First-principles data

According to EAM (force field), Cu3Al (P21/m) has a conventional cell volume of 98.83 Å³, a number of formula units Z of 2 and a volume per atom of 12.35 Å³. At the HISS level, quaternary Heusler MnCoNiSn shows a conventional cell volume of 226.5 Å³ and a number of formula units Z of 4. At the r²SCAN level, Ra₂YMoO₆ (Fm-3m) shows a conventional cell volume (Z = 4) of 608.7 Å³. According to GGA-PBE, ordered Si₀.₅Ge₀.₂₅Sn₀.₂₅ (P3m1) has a conventional cell volume of 98.86 Å³ and a number of atoms in the cell of 4. According to r2SCAN+rVV10, (CO₂)₅(BCl₃) (R3) has a conventional cell volume (hexagonal axes, 57 atoms) of 1026 Å³. According to PET-MAD-S 1.6 (machine-learned potential), Hf₄InSn (Cmmm) has a conventional cell volume (Z = 2) of 261.0 Å³. At the PET-OMAD-S (machine-learned potential) level, TiN (I4/mmm) shows a conventional cell volume of 37.12 Å³ and a number of atoms in the cell of 4. According to GGA-PBEsol, Rb₂VPAs (Immm) has a conventional cell volume (Z = 2) of 273.3 Å³. According to HSE06+D3(BJ), C₄H₁₀Se (P1) has a conventional cell volume of 285.3 Å³ and a number of atoms in the cell of 30. At the r²SCAN level, TiRhGa (F-43m) shows a conventional cell volume (Z = 4) of 207.6 Å³. At the GGA-PBEsol level, KGaSe₂ (C2/c) shows a conventional cell volume (Z = 4) of 466.2 Å³. At the PET-OMat-S (machine-learned potential) level, AgCuGa₂O₄ (P-6m2) shows a conventional cell volume of 95.60 Å³, a number of atoms in the cell of 8 and a volume per atom of 11.95 Å³. At the r2SCAN+rVV10 level, TaSbN₂ (R-3m) shows a conventional cell volume (hexagonal axes) of 174.8 Å³ and a number of formula units Z of 3. According to LDA, MnNi₂Ge₂ (Cmcm) (remark: doubtful) has a conventional cell volume of 254.0 Å³, a number of formula units Z of 4 and a volume per atom of 12.70 Å³. According to r2SCAN+D3(BJ), LiO2Cl (Cmcm) has a conventional cell volume of 216.7 Å³, a number of atoms in the cell of 16 and a volume per atom of 13.54 Å³. At the rev-vdW-DF2 level, AgI4 (C2/m) shows a conventional cell volume of 808.5 Å³ and a number of atoms in the cell of 20. At the GGA-PBEsol level, Y₂Fe₃RuAs₂P₂ (C2) shows a conventional cell volume of 296.1 Å³ and a number of formula units Z of 2. At the AM05 level, AsTe (Fm-3m) shows a conventional cell volume of 205.5 Å³ and a number of formula units Z of 4. According to GGA-PBEsol, Hg₂CdTe₃ (P-3m1) has a conventional cell volume of 162.1 Å³ and a number of atoms in the cell of 6. At the r2SCAN+U level, FeTeO₃ (Pnma) shows a conventional cell volume (20 atoms) of 252.2 Å³ and a volume per atom of 12.61 Å³. According to r²SCAN, SmNiRuGe₂ (I-4m2) has a conventional cell volume (10 atoms) of 175.4 Å³ and a volume per atom of 17.54 Å³. According to r²SCAN, CsCuNpS₃ (Cmcm) has a conventional cell volume (24 atoms) of 637.7 Å³. At the SCAN level, 1T-PtS2 (P-3m1) shows a conventional cell volume of 59.85 Å³, a number of atoms in the cell of 3 and a volume per atom of 19.95 Å³. At the r²SCAN level, Cs₅AuBr₄ (I4/mmm) shows a conventional cell volume of 976.2 Å³ and a number of atoms in the cell of 20.